Computed values

C14H12N2O4 (P-1)
functional: GLLB-SC
calculated band gap: 4.36 eV